Computed values

According to SCAN0, AuLiCuPSe4 [I-4] (+0.5% uniaxial strain along [001]) has a calculated lowest direct bandgap of 2.403 eV, a strain energy of 0.018 meV per atom and a tension-positive uniaxial stress of 0.191 GPa.

At the r²SCAN level, In3Ga7Sn2 [P2/m] shows an enthalpy of formation of 0.1 eV per atom.

According to r2SCAN, with independent particles, Y3AlN2 [P63/mmc] has a 365 nm k value of the film of 1.36 and a Re(ñ) of the film at 365 nm of 1.94.

According to PET-OMAD-S (machine-learned potential), Mg3Zn3Se4Te2 [P3m1] has a lowest ω_opt(Γ) (< 0 if imaginary) of 20.90 cm⁻¹.

At the BEEF-vdW level, LaCdIn2Al4 [P4/mmm] shows a DOS near EF (about ±0.4 eV) of 0.442 states/eV per atom.

At the r²SCAN level, Ca5NbN4F2 [Amm2] shows a B0 of 71 GPa.

At the r²SCAN level, Zn3Ga2Se6 [R3] shows an ε∞ of 6.47, an ε_ionic of 3.22, an index of refraction (n) of 2.54, a Δn of 0.038, an optical reflectivity at photon energies below Eg of 0.190 and an electronic polarizability of 40.6 Å³ per formula unit.

According to GGA-PBEsol, IrPtNi4Al6 [I4mm] has an enthalpy of formation of -0.7 eV per atom.

According to revPBE, Bi4O3(BO3)2 [P21/c] has a unit-cell parameter a of 11.432 Å, a length of lattice vector b of 6.811 Å, a lattice parameter c of 11.391 Å and a unit-cell angle β of 90.16 degrees.

According to r²SCAN, ScRhNiLi [F-43m] (on the lattice of ScRhNiZn) (remark: without LO-TO splitting) has an ω_max(Γ) of 410 cm⁻¹.

According to MACE-MPA-0 (machine-learned potential), yttrium incorporated on the zirconium sublattice (YZr) (next to 4 Al, 4 Pd and 4 Zr) in Zr3Pd2Al [P4/mmm] (1 in 12) has a substitutional energy of 0.1 eV.

According to LDA, CaO2 [Cmcm] (on the lattice of SrO2) has a lowest ω_opt(Γ) (< 0 if imaginary) of 92.12 cm⁻¹.

At the r2SCAN + SOC level, Hf2V3Cr [R-3m] shows a μ_orb of Hf (spins ∥ c) of -0.006 μB, a μ_orb of V (spins ∥ c) of -0.033 μB, a μ_orb of Cr (spins ∥ c) of -0.075 μB, a m_orb(Hf) for M ∥ a of 0.006 μB, a m_orb(V) for M ∥ a of -0.052 μB and a m_orb(Cr) for M ∥ a of -0.031 μB.

At the r²SCAN level, MgCuAs [P4/nmm] (at 300 K) shows a cubic-to-harmonic force ratio in percent at classical thermal displacements of 24, a 4ph percentage of the scattering rate of heat-carrying modes of 20 and a wave-like tunneling share of κL in percent of 12.

At the r2SCAN + SOC level, InCl [Cmcm] shows an a-axis electrical conductivity per relaxation time σ/τ of the undoped material at 600 K of 0.00011 ×10¹⁸ per Ω m s, an a-axis electrical conductivity per relaxation time σ/τ of the undoped material at 900 K of 0.0081 ×10¹⁸ per Ω m s, a σb/τ (undoped, 600 K) of 5e-05 ×10¹⁸ per Ω m s, a σb/τ (undoped, 900 K) of 0.0037 ×10¹⁸ per Ω m s, a c-axis electrical conductivity per relaxation time σ/τ of the undoped material at 600 K of 0.00014 ×10¹⁸ per Ω m s and a c-axis electrical conductivity per relaxation time σ/τ of the undoped material at 900 K of 0.011 ×10¹⁸ per Ω m s.

According to r2SCAN+U, 9R-BaMnO3 has an enthalpy of formation of -2.5 eV per atom.

According to r²SCAN, PbGe(PO4)2 [C2/m] has an atomic volume of 12 A^3/atom.

At the r²SCAN level, CaNiIO6 [P312] shows a hole eff. mass (ab plane) of 3.5 mₑ and an effective hole mass along the crystallographic c axis of 10 mₑ.

At the r2SCAN+rVV10 level, C10H15LiO2S [P-1] shows an energy separation ΔE to the next valence band of 0.00 eV.

According to r²SCAN, LaAgAs2 [Fmm2] has an EF-referenced center of mass of the occupied As 4s partial DOS of -10.49 eV, an As 4p orbital occupancy per atom of 3.7 and an EF-referenced center of mass of the occupied As 4p partial DOS of -2.52 eV.

At the HSE level, a neutral germanium antisite on the tantalum site (GeTa) in Ta6AlGe [Pm-3] (32-atom cell, from the pure elements) (remark: doubtful: it includes the strain energy of another functional's geometry) shows a ΔEf of -0.5 eV.

According to r²SCAN, Fe6NiIr [P4/mmm] has an average Bader volume of Fe of 11.0 Å³, an average Bader volume of Ni of 12.7 Å³ and an average Bader volume of Ir of 18.5 Å³.

According to r²SCAN, LaCo2C2 [I4/mmm] has an average Bader volume of La of 19.4 Å³, an average Bader volume of Co of 9.3 Å³ and an average Bader volume of C of 11.2 Å³.

According to GGA-PBEsol, LaNa2BiS4 [P-1] (-3% uniaxial strain along [001], other dimensions held) has a CBM effective mass of 0.86 mₑ.

According to GGA-PBEsol, Ag7Sn [P-6m2] (wavelength: 633, thickness: 10) has a mean absorption cross section per unit volume of a small sphere in water at wavelengths from 400 to 700 nm of 22.4 μm² per μm³, a mean absorption cross section per unit volume of a small sphere in water at wavelengths from 700 to 1350 nm of 2.1 μm² per μm³ and a mean imaginary relative permittivity ε″ due to interband transitions in the 800–2500 nm range of 57.9.

At the r²SCAN level, a Sr3Ga3N5(010) slab [P-1] (outermost layer N, subsurface Sr) shows a calculated electronic band gap of the surface of 1.59 eV.

At the r2SCAN+U+rVV10 level, Sn2VO5 [C2/c] shows an enthalpy of formation of -2.1 eV per atom.

At the r2SCAN + SOC level, CrRh4Al3 [Pmmm] shows a magnetic anisotropy energy density of 0.086 MJ/m³ and a magnetocrystalline anisotropy energy of 0.058 meV per magnetic atom.

At the r²SCAN level, the (10-14) surface of V6MnFe3 [R-3m] shows a specific surface energy of 2.7 J m⁻².

At the HSE level, HfPdCu [I4mm] shows a DOS near EF (about ±0.2 eV) of 0.285 states/eV per atom and an average Fermi velocity of 6.554 10⁵ m/s.

At the r²SCAN level, Cu2ScSe3 [C2/m] shows an electric field gradient Vzz at Sc of -1.30 ×10²¹ V/m², an electric field gradient asymmetry η at the scandium nucleus of 0.33, a Sc quadrupolar coupling constant CQ (absolute value) of 6.94 MHz and a frequency of the uppermost Sc NQR line of 1.47 MHz.

According to r2SCAN, against HSE06's band edges, iridium incorporated on the boron sublattice (IrB) in c-BP has a donor ionisation energy (EC − ED) of 1.11 eV, an acceptor level position above Ev of 1.92 eV and a deepest defect level measured from the nearest band edge of 0.85 eV.